DFT results

- Y3Pt2CuIn3 (P-62m): r2SCAN Re εr at 633 nm wavelength -1.2, imaginary part of the dielectric constant at a wavelength of 633 nm 19
- Sr3Cu2RuO9 (P-3m1): r2SCAN mean atomic volume 11.7 Å^3/atom
- PbReO4I (Pmn21): r2SCAN density of states effective mass for electrons 4.6 m_e, electron effective density of states (Nc) at 300 K 2.5e+20 per cm³, spacing of the two lowest CBs 0.00 eV, hole effective mass mh* 0.73 m_e, m*_DOS,h 6.4 m_e, effective density of states in the valence band at 300 K 4.1e+20 per cm³
- Na2Cu2NpSe4 (C2/m): r2SCAN main component Vzz of the EFG tensor at Na 0.40 ×10²¹ V/m², sodium electric field gradient (EFG) asymmetry parameter 0.47, magnitude of the Na quadrupole coupling constant 1.01 MHz, max. NQR freq. (Na) 0.525 MHz, main component Vzz of the EFG tensor at Cu 1.40 ×10²¹ V/m², copper electric field gradient (EFG) asymmetry parameter 0.90
- NbTe2 in contact with Si(001): r2SCAN with HSE06 band edges (remark: this method failed its lab check) n-type barrier height 0.43 eV, p-type barrier height 0.69 eV
- YCu2Ga3 (P6/mmm): r2SCAN Re εr at 633 nm wavelength -6.3, imaginary part of the dielectric constant at a wavelength of 633 nm 36
- Sr3Ge2As4 (100) (P2_1/c), Sr (out of SrGe) termination above half a plane of As, Ge, 2 Sr, Ge (out of SrGe) and As, from the bulk band edges: r2SCAN+rVV10 surface EA 1.06 eV
- K2ScO6Cl (Fm-3m): HSE06 theoretical band gap 2.47 eV